Simulation summary

| Crystal | Symmetry | Method | Conventional cell volume [Å³] | Number of formula units Z |
|---|---|---|---|---|
| PdPt$_{3}$S$_{4}$ | Fmmm, no. 69 | DFT-PBEsol | 586.4 | 4 |
| PdRu$_{3}$ | Pm-3m, no. 221 | DFT-PBEsol | 54.38 | 1 |